| crystal | symmetry | system | method | remark | result |
|---|---|---|---|---|---|
| Mg<sub>2</sub>NiSn<sub>2</sub> | C2/m | - | DFT-r2SCAN | - | states at Fermi level with spin-orbit coupling 0.31 per eV per atom |
| Ga<sub>2</sub>AlAs<sub>2</sub>P | P3m1 | - | GAM | - | lowest optical phonon at the zone centre (negative if imaginary) 45.39 cm⁻¹ |
| RbAgH<sub>2</sub>Cl<sub>4</sub> | I222 | in the RbAgH<sub>2</sub>Br<sub>4</sub> lattice | DFT-r2SCAN | - | mean distance to the nearest neighbour 1.949 Å; mean distance from the Cl site to its first shell of neighbours 1.569 Å |
| Er<sub>2</sub>SnI<sub>2</sub> | R-3m | - | r2SCAN+rVV10 | - | formation energy -1.3 eV per atom |
| BaIrZn<sub>3</sub> | P4/nmm | - | DFT-r2SCAN | - | colour CIELAB (L*) 62; colour CIELAB (a*) -4; colour CIELAB (b*) -8; colour CIELAB (C*) 9 |
| Sr<sub>2</sub>NiIrO<sub>6</sub> | P1 | - | GW (G₀W₀@r2SCAN) | - | calculated least direct gap 1.43 eV; quasiparticle weight at valence top 0.63; quasiparticle weight at conduction bottom 0.68 |
| vanadium antimonate | Pbcn | - | r2SCAN+rVV10 | - | formation energy -2.1 eV per atom |
| Cs<sub>3</sub>Re<sub>2</sub>SF<sub>10</sub> | I4/mmm | - | DFT-r2SCAN | - | states at the Fermi level per eV per atom of its element (Re 5d) 3.41; states at the Fermi level per eV per atom of its element (S 3p) 0.00; states at the Fermi level per eV per atom of its element (F 2p) 0.29 |
| dreyerite (bismuth orthovanadate) | - | Bi on the vanadium site | r2SCAN with HSE06 band edges | further charges may be stable | zero phonon line (hole capture at charge -1) 1.89 eV; relaxation energy (hole capture at charge -1) 1.04 eV; mean phonon energy (hole capture at charge -1) 48 meV; lower bound on the Huang Rhys factor (hole capture at charge -1) 21.4; classical barrier to nonradiative capture (hole capture at charge -1) 0.18 eV; emission peak if radiative (hole capture at charge -1) 0.86 eV |
| CdIn<sub>4</sub>As<sub>4</sub>Se | R3m | As on the Se site | DFT-HSE06 | - | transition level above valence band (0/-1) 0.04 eV; transition level below conduction band (0/-1) 0.39 eV |
| alpha-trisilicon tetranitride | - | As interstitial defect | DFT-HSE06 | further charges may be stable | zero phonon line (hole capture at charge -1) 3.41 eV; relaxation energy (hole capture at charge -1) 1.17 eV; emission peak if radiative (hole capture at charge -1) 2.24 eV; emission width at 300 K (hole capture at charge -1) 0.71 eV |
| YBO<sub>3</sub> (100) grown on RbLuO<sub>2</sub> (0001) | - | - | r2SCAN+rVV10 | - | shortest distance across 3.00 Å |